Compound  Symmetry  Functional  Remark  Result
zinc-blende hafnium(IV) carbide  -  rev-vdW-DF2  -  cell volume V 126.2 Å³; number of formula units Z 4
CoCuAl  F-43m  DFT (PBE)  -  conventional cell volume 170.7 Å³; number of atoms in the cell 12
orthorhombic TiNbSi2 (titanium niobium silicide)  Cmmm  PET-OMAD-S (machine-learned potential)  -  volume of the conventional unit cell (Z = 2) 119.8 Å³
anatase-type zirconium oxide  -  DFT (PBEsol)  -  unit cell volume 170.4 Å³; number of atoms in the cell 12
orthorhombic Fe2CuNi5 intermetallic  Pmmm  DFT (PBE)  -  unit cell volume 90.24 Å³; number of formula units Z 1
monoclinic Ca4BiO10B3  Cm  r2SCAN meta-GGA  -  volume of the unit cell (Z = 2) 459.0 Å³
tetragonal InB4PSb4  I-4  PET-MAD-S 1.6 (machine-learned potential)  -  cell volume V 379.0 Å³; number of formula units Z 2; volume per atom 18.95 Å³
orthorhombic Cs2Ag2ZrSe4 (cesium silver zirconium selenide)  C222  r2SCAN+rVV10  -  conventional cell volume (Z = 2) 561.2 Å³
TiTaWMo  Cmm2  PET-OMAD-S (machine-learned potential)  -  unit cell volume (Z = 2) 127.9 Å³
LuNbO4  P4/nbm  r2SCAN meta-GGA  -  unit-cell volume 140.3 Å³; number of formula units Z 2; volume per atom 11.69 Å³
Cu(AsF6)F  Imma  DFT (PBE)  -  unit cell volume 574.2 Å³; number of atoms in the cell 36; volume per atom 15.95 Å³
orthorhombic Al3Mn3SiGe2  Aem2  HSE06 hybrid DFT  -  cell volume V 443.4 Å³; number of atoms in the cell 36
tetragonal Mg2Sc2Zr intermetallic  I4/mmm  PET-OMAD-S (machine-learned potential)  -  cell volume 227.8 Å³; number of formula units Z 2
tetragonal CrFe2GaC (chromium iron gallium carbide)  P4/mmm  HSE06 hybrid DFT  doubtful  conventional cell volume 62.57 Å³; number of atoms in the cell 5
orthorhombic GeBi2SeTe3  Imm2  r2SCAN meta-GGA  -  unit-cell volume (14 atoms) 468.1 Å³
triclinic GaGe2Br4Cl3  P-1  r2SCAN+D4  -  unit cell volume (20 atoms) 614.2 Å³; volume per atom 30.71 Å³
tetragonal Mg5S4Te  I-4m2  MACE-MPA-0 (machine-learned potential)  -  conventional cell volume 507.0 Å³; number of atoms in the cell 20
Nb4CuAgAl6  C2/m  r2SCAN+rVV10  -  cell volume V 381.3 Å³; number of formula units Z 2
orthorhombic Zn2Ag2Cd4SrBa  Amm2  DFT (PBEsol)  -  volume of the unit cell 477.4 Å³; number of formula units Z 2; volume per atom 23.87 Å³
triclinic Ag3NiNbO5 (silver nickel niobium oxide)  P-1  r2SCAN+U  -  cell volume (Z = 4) 546.0 Å³
trigonal mercury(II) sulfide (HgS)  P3121  DFT-LDA  -  unit cell volume 119.8 Å³; number of atoms in the cell 6
W3ZrS6Te2  Imm2  rVV10  -  cell volume 519.7 Å³; number of atoms in the cell 24
AgCuAl  P3m1  optB88-vdW  -  unit-cell volume (Z = 1) 45.66 Å³
orthorhombic SnZnPAs  Pmm2  PET-OMat-S (machine-learned potential)  -  volume of the conventional unit cell 98.86 Å³; number of formula units Z 1
tetragonal B2AsP  I-42d  r2SCAN+rVV10  -  cell volume (16 atoms) 200.8 Å³; volume per atom 12.55 Å³
monoclinic TiMgSeCl3  P21/m  r2SCAN+U+rVV10  -  conventional cell volume 272.9 Å³; number of formula units Z 2
HfTi2NbN4  P2/m  r2SCAN meta-GGA  -  volume of the unit cell (8 atoms) 82.80 Å³
cubic NiMnCr4Se8 (nickel manganese chromium selenide)  F-43m  MACE-MPA-0 (machine-learned potential)  -  cell volume V 1147 Å³; number of atoms in the cell 56
wurtzite boron nitride  -  CHGNet 0.3.0+D3(BJ) (machine-learned potential)  -  conventional cell volume 23.52 Å³; number of formula units Z 2; volume per atom 5.881 Å³
rhombohedral AlIn4N2Sb3  R3m  DFT (PBEsol)  -  volume of the unit cell (hexagonal axes) 767.9 Å³; number of atoms in the cell 30; volume per atom 25.60 Å³
ScVO2Br2  Pmm2  r2SCAN+D3(BJ)  -  conventional cell volume 114.3 Å³; number of atoms in the cell 6; volume per atom 19.05 Å³
tetragonal Sr2Ag2Sn intermetallic  P4/mbm  r2SCAN meta-GGA  -  cell volume V (10 atoms) 284.3 Å³